First-principles data

compound  space group  case  method  remark  result  experimental value
amorphous 62.5SnO2–25Ga2O3–12.5MgO (mol%)  -  -  DFT-r2SCAN  a learned potential made the glass  zero-frequency dielectric constant 13.373  -
ZrVI6  P-31m  at 8 GPa  PBEsol0  not the ground state  maximum site-projected spin moment 2.616 μ_B  -
La3IrGa3Sn2  P-62m  -  DFT-r2SCAN  metallic, and in good metals electrons carry most of the heat  bulk/shear modulus ratio 1.77; longitudinal elastic wave velocity (v_l) 3.73 km s⁻¹; transverse sound velocity 2.12 km s⁻¹; average sound speed v_avg 2.35 km s⁻¹; θ_D 240 K; κ_L,min 0.52 W/(m·K)  -
Sc0.233Hf0.767N  Fm-3m  randomly mixed alloy  DFT-r2SCAN  -  formation enthalpy -2.00 eV per atom  -
RbSrAcCl6  P-31c  -  r²SCAN+rVV10  -  main component V_zz of the EFG tensor at Rb 1.73 ×10²¹ V/m²; asymmetry parameter of the electric field gradient at Rb 0.00; modulus of the rubidium nuclear quadrupole coupling e²Qq/h 5.60 MHz; Rb NQR frequency ν_NQR (highest line) 2.80 MHz; main component V_zz of the EFG tensor at Sr 1.95 ×10²¹ V/m²; asymmetry parameter of the electric field gradient at Sr 0.00  -
CdHg2S3  Imm2  (010) surface, 12.4 Å film  r²SCAN+rVV10  -  valence band maximum below the vacuum level 6.06 eV  -
MgPt7Bi2P2  I4/mmm  -  DFT-r2SCAN  -  cell volume per atom 18.8 Å³/atom  -
Ga2Al3P5  Cm  -0.75% uniaxial strain along [100]  WC  -  theoretical bandgap 1.38 eV  -
SeO2  Aea2  -  SCAN+rVV10  -  formation enthalpy -0.65 eV per atom  SeO2 (P42/mbc): formation enthalpy = -226 kJ/mol
LiVCl4  P-1  at 300 K  r²SCAN+U+rVV10  -  median v_g (heat carriers, highest-κ direction) 2.3 km s⁻¹; median lifetime of phonons carrying heat along the best-conducting direction 3.0 ps  -
AgZnNiF6  C2/c  -  r²SCAN+U  -  Ag 4d electron count per atom (filled states) 9.3; band center ε_4d − E_VBM of occupied Ag states -2.23 eV; Zn 3d electron count per atom (filled states) 9.9; band center ε_3d − E_VBM of occupied Zn states -3.68 eV; Ni 3d electron count per atom (filled states) 8.1; band center ε_3d − E_VBM of occupied Ni states -2.04 eV  -
SrPt2CuGa4  R-3m  -  DFT-r2SCAN  -  cell volume per atom 18.2 Å³/atom  -
La2RuCuZn4  Amm2  -  DFT-HSE06  -  formation enthalpy -0.34 eV per atom  -
C20H18I4N4O2  P-1  -  r²SCAN+rVV10  -  avg. Bader vol. (C) 9.8 Å³; avg. Bader vol. (H) 6.3 Å³; avg. Bader vol. (O) 16.9 Å³; avg. Bader vol. (N) 18.2 Å³; avg. Bader vol. (I) 46.0 Å³  -
ZrS2  R-3m  sheet, 2 layers  HISS  -  surface electron affinity (EA) 5.22 eV  -
Na3Sc3Ga2N6  P-6  -  DFT-PBEsol  -  cell volume per atom 13.2 Å³/atom  -
Mg3ZnO4  Cm  Li replacing Zn (Li(Zn)), in the growth that favours it most  r²SCAN with HSE06 band edges  further charges may be stable  defect formation energy at mid-gap 0.82 eV  -
Ag2Au2In  C2/m  -  DFT-r2SCAN  -  optical absorption per unit volume of a small spherical particle in water between 400 and 700 nm 22 μm²/μm³; optical absorption per unit volume of a small spherical particle in water between 700 and 1350 nm 1.8 μm²/μm³  -
BaSb2Se4  Cmcm  -  r²SCAN+rVV10  -  band center ε_4p − E_VBM of occupied Se states -2.57 eV  -
LiCu15InB15S32  P-4  (110) slab  DFT-r2SCAN  -  surface energy σ 0.34 J m⁻²  -
CsNa2H3  Immm  -  r²SCAN+D3(BJ)  -  formation enthalpy -0.30 eV per atom  -
K2CaEuSb2  P-4m2  -  r²SCAN+rVV10  -  average electron effective mass 0.75 m₀  -
Nb2VSi6  C222  -  DFT-r2SCAN  -  elastic stiffness constant C11 381 GPa; elastic stiffness constant C12 74.1 GPa; elastic stiffness constant C13 69.2 GPa; elastic stiffness constant C22 344 GPa; elastic stiffness constant C23 93.6 GPa; elastic stiffness constant C33 462 GPa  -
BaTiO3  Amm2  Cl on O's site, site 4e at 0.5 0.24 0.27  DFT-HSE06  further charges may be stable; By its imaginary polar vibration the perfect crystal would distort at 0 K, and these numbers are for the undistorted form  zero-phonon energy for hole capture at a centre of charge 0 3.36 eV; reorganisation energy λ for hole capture by a centre of charge 0 0.94 eV; mean energy of the phonons coupled to hole capture by a centre of charge 0 80 meV; lower limit on the Huang–Rhys factor for hole capture by a center of charge 0 11.7; classical barrier ΔE_b for non-radiative hole capture in the 0 charge state 1.55 eV; PL peak position for radiative hole capture by the 0 charge state 2.42 eV  -